First-principles data

- Cd₄ZnHgSe₆ (P1): GAM cell volume V 366.0 Å³, number of atoms in the cell 12
- BaLaZn₂Ge₂ (P3̄m1): HSE cell volume V 153.1 Å³, number of atoms in the cell 6
- NiMn (R3̄m): GGA-PBEsol (remark: doubtful) cell volume V (hexagonal axes, Z = 3) 61.72 Å³
- Mg₄IrCu (I422): PET-OMat-S (machine-learned potential) cell volume V 219.9 Å³, number of atoms in the cell 12